Computed values

Y2CoSn3 in Cm by PBEsol+DMFT → Sommerfeld constant 8.856 mJ/(mol K²)
orthorhombic Mg₄NiSb in Immm by r2SCAN → E_hull 90 meV/atom, cohesive energy 2.53 eV/atom, total DOS at the Fermi energy 0.42 per eV per atom, unenhanced Sommerfeld coefficient γ 5.88 mJ/(mol K²), density 3.70 g/cm^3, formation energy with SOC -0.186 eV/atom
tetragonal MoRh₂Zn in P4/mmm, (110) slab, film thickness 3.9 Å by PBEsol+DMFT → Sommerfeld constant 13.280 mJ/(mol K²)
C40 TiSi2 in P6222, (11-20) surface, 3.9 Å film by PBEsol+DMFT → Sommerfeld constant 5.217 mJ/(mol K²)